First-principles data

* monolayer α-In2Se3 (tetrahedral In down) on NiSi2(111): r2SCAN+rVV10 unrelaxed separation energy per unit area 0.287 J m-2, interface distance d 3.21 Å, work function Φ of the contact 4.74 eV, change in vacuum level upon adsorption of the 2D material 1.15 eV
* ordered HgSe0.125Te0.875 (P-42m, no. 111): PBEsol (remark: without LO-TO splitting) highest-frequency Γ mode without LO–TO splitting 154 cm^-1
* Ag2Sb3S6 (C2/m, no. 12): r²SCAN number of electrons in occupied 4d states per Ag atom 9.8, normalized first moment of the occupied Ag 4d projected density of states about EF -3.79 eV, number of electrons in occupied 5s states per Sb atom 1.9, normalized first moment of the occupied Sb 5s projected density of states about EF -8.58 eV, number of electrons in occupied 5p states per Sb atom 2.3, number of electrons in occupied 3p states per S atom 4.6
* LuAlO3 (Pmc21): PET-OMat-S (machine-learned potential) average lattice thermal conductivity at 300 K 5.370 W/(m K), mean phonon thermal conductivity κph at 300 K, excluding phonon-isotope scattering 5.372 W/(m K) [experimental value: LuAlO3 (perovskite, Pnma): thermal conductivity = 11 W/(m K) (single crystal, undoped, approximate literature average)]
* HoB2C2 (P4/mbm): r2SCAN + spin-orbit coupling (remark: The undoped crystal's own electrons and holes change the coefficient by 10 μV/K or more up to 10²¹ per cm³ at 300 K, up to 10²¹ at 600 K and up to 10²¹ at 900 K, and the second set's often at heavier doping and lower temperature too. Those values, of which some even have their sign reversed, hang on the overlap, and on giving electrons and holes the same relaxation time. r2SCAN can close a real gap. In the DFT code and without spin-orbit coupling, HSE06 gives these bands no gap) ratio of electrical conductivity to relaxation time at 300 K without doping 570 ×10¹⁸ per Ω m s, ratio of electrical conductivity to relaxation time at 600 K without doping 570 ×10¹⁸ per Ω m s, ratio of electrical conductivity to relaxation time at 900 K without doping 570 ×10¹⁸ per Ω m s
* CaPt4Zn8 (I4/mmm, no. 139): r²SCAN spectral width of the hyperbolic regime 0.00 eV, mean interband ε″ (800–2500 nm) 37
* calcite-type indium borate, O vacancy, under the most favorable growth conditions for the defect: r2SCAN with HSE06 band edges defect formation energy of the +2 charge state for EF at the valence band edge -3.12 eV, defect formation energy of the +1 charge state for EF at the valence band edge -0.18 eV, defect formation energy of the 0 charge state for EF at the valence band edge 2.41 eV, defect formation energy of the -1 charge state for EF at the valence band edge 7.36 eV, defect formation energy of the -2 charge state for EF at the valence band edge 12.63 eV
* ZrPdCuAl (P-6m2, no. 187): r²SCAN DOS at the Fermi level 0.61 per eV per atom
* Ag5Li (Pmmm, no. 47), lattice fixed to that of Ag5Cu: MACE-MPA-0 (machine-learned potential) (remark: without LO-TO splitting) highest-frequency Γ mode without LO–TO splitting 310 cm^-1
* SrCuScTe2Se (Cmcm): r2SCAN+rVV10 absolute value of eQV_zz/h at the copper nucleus 3.06 MHz, maximum copper nuclear quadrupole resonance (NQR) frequency 1.53 MHz, principal EFG component Vzz at the Sc site -0.58 ×10²¹ V/m², Sc-site field-gradient asymmetry parameter 0.78, absolute value of eQV_zz/h at the scandium nucleus 3.09 MHz, maximum scandium nuclear quadrupole resonance (NQR) frequency 0.619 MHz
* BaAl2Si3O4N4 (Cmc21, no. 36): r²SCAN effective mass of electrons 0.61 m_e
* Nd6RuBr10 (P-1): r2SCAN+rVV10 (remark: 4f levels left out) convex hull distance ΔE_hull 0.0 meV per atom, density ρ 5.16 g/cm^3, net non-4f magnetic moment 0.00 μB per formula unit
* yttrium nickel borocarbide (I4/mmm, no. 139): r²SCAN axial strain εa (%) at a volume strain of 1% 0.31, percent c-axis strain at 1% volumetric strain 0.37
* In7GeIrO8 (F-43m, no. 216), electron trapped by its own lattice distortion: r²SCAN (remark: no self-trapped carrier was found) self-trapping energy 0.00 eV
* lanthanum(III) telluride (R-3c, no. 167): r2SCAN+D3(BJ) formation energy per atom -1.8 eV/atom [experimental value: La2Te3 (I-43d): formation enthalpy = -724 kJ/mol (298 K)]
* Ni2Pt8Au (C2/m, no. 12): r²SCAN number of electrons in occupied 3d states per Ni atom 8.6, normalized first moment of the occupied Ni 3d projected density of states about EF -2.33 eV, number of electrons in occupied 5d states per Pt atom 9.0, normalized first moment of the occupied Pt 5d projected density of states about EF -3.34 eV, number of electrons in occupied 5d states per Au atom 9.6, normalized first moment of the occupied Au 5d projected density of states about EF -4.53 eV
* fcc Al(100) on a tetragonal Cu2ZnSnSe4(100) substrate: r2SCAN+rVV10 minimum interfacial distance 2.44 Å, interfacial dipole shift -0.29 eV
* Ca6Ga5Al (Cmmm, no. 65): r²SCAN principal EFG component Vzz at the Al site 0.12 ×10²¹ V/m², Al-site field-gradient asymmetry parameter 0.92, absolute value of eQV_zz/h at the aluminum nucleus 0.419 MHz, maximum aluminum nuclear quadrupole resonance (NQR) frequency 0.112 MHz
* GaAl5N4P2 (P3m1, no. 156), 3 GPa: r²SCAN mean atomic volume 13 Å^3/atom
* Y3CuGeSe7 (P63), Zr on Y's site: HSE06 (0/+) donor level above the valence band 1.62 eV, (0/+) donor level below the conduction band 0.44 eV
* La6SiAs2S3 (C2/m, no. 12): r2SCAN+rVV10 elastic modulus c11 165 GPa, elastic modulus c12 27.8 GPa, elastic modulus c13 29.8 GPa, elastic modulus c22 132 GPa, elastic modulus c23 68.8 GPa, elastic modulus c33 126 GPa
* Ac2O(CN2)2 (C2/c, no. 15): r²SCAN energy spacing of the two uppermost valence bands 0.00 eV
* Ti3NbMn4 (Pmmm, no. 47): PET-OMat-S (machine-learned potential) (remark: without LO-TO splitting) highest-frequency Γ mode without LO–TO splitting 284 cm^-1
* LaPt2Cu (R-3m, no. 166): r²SCAN colour parameter L* 80, CIELAB a* -5, b* 7, chroma C* 8
* ordered Mg0.5Zn1.5Pd (P6/mmm, no. 191): LDA minimum optical phonon frequency ω_min at the Γ point (imaginary modes negative) -27.67 cm^-1
* BaPdTe (I41md, no. 109): PET-OMAD-S (machine-learned potential) (remark: without LO-TO splitting) highest-frequency Γ mode without LO–TO splitting 168 cm^-1
* ordered Mg0.5Zn0.5Pd3 (P4/mmm, no. 123): r²SCAN average atomic basin volume of magnesium from Bader analysis 5.3 Å3, average atomic basin volume of palladium from Bader analysis 17.0 Å3, average atomic basin volume of zinc from Bader analysis 11.2 Å3
* LuAuP2 (P4/nmm): optB86b-vdW mean density of states in a window of roughly ±0.2 eV centred on EF 0.339 states/eV per atom
* Ga3AlPAs3 (P3m1, no. 156), (0001) in-plane biaxial strain of +1%: PBEsol minimum optical phonon frequency ω_min at the Γ point (imaginary modes negative) 48.86 cm^-1
* Ta11Pd20Hg8 (Imm2): r2SCAN+rVV10 density ρ 14.23 g/cm^3, energy above the convex hull of competing phases 29 meV per atom, cohesive energy per atom 5.12 eV/atom, density of states at the Fermi level 0.53 per eV per atom
* Pb2BiTaO6 (R-3, no. 148): r2SCAN + spin-orbit coupling energy separation of the spin-split valence bands 0.00 meV, spin-splitting parameter α of the valence band 0.00 eV Å, conduction-band spin splitting 0.00 meV, linear spin-splitting coefficient of the conduction band 0.00 eV Å
* InAl3P2As2 (Amm2, no. 38), +3.6% strain applied along the [100] axis: PET-OMat-S (machine-learned potential) strain energy Es 8.945 meV per atom, uniaxial tensile stress (negative in compression) 3.363 GPa